Simulation summary

Calculations on orthorhombic AgRh5Mg6 in #65 with r2SCAN yield a real part ε1 of the complex permittivity for 633 nm light of -8.2 and a dielectric loss factor ε″ at 633 nm wavelength of 17.
With HSE06, we obtain for the random-alloy phase of Sb0.25Ga1.75O3 in #12 (remark: The cell didn't keep the structure that is given, since its atoms moved up to 1.1 Å from their sites, so its values are those of a distorted form) a calculated band gap with SOC of 2.51 eV.
With r2SCAN, we obtain for the (100) tetragonal PdEuGe3 surface in #107 (8.9 Å thin film) a surface energy σ of 0.79 J m-2.
With vdW-DF3-opt2, we obtain for WGe in P4/nmm (remark: without LO-TO splitting) a highest Γ-point phonon frequency of 224 cm⁻¹.